DFT results

Calculations on Al₂Ni₄Y₂Ca [C2/m] with DFT (r2SCAN) yield a ΔE_hull of 27 meV atom⁻¹, a crystal binding energy relative to isolated atoms of 4.49 eV/atom, an electronic density of states at the Fermi level N(EF) of 0.60 per eV per atom, a bare linear specific-heat coefficient γb of 12.69 mJ/(mol K²) and a theoretical density of 5.12 g cm⁻³.
With DFT (r2SCAN), we obtain for IrMn₂Cr [P4/mmm] a ΔE_hull of 7 meV atom⁻¹, a crystal binding energy relative to isolated atoms of 4.61 eV/atom, an electronic density of states at the Fermi level N(EF) of 0.31 per eV per atom, a bare linear specific-heat coefficient γb of 2.92 mJ/(mol K²), a theoretical density of 10.49 g cm⁻³ and an E_form (SOC) of -0.338 eV/atom.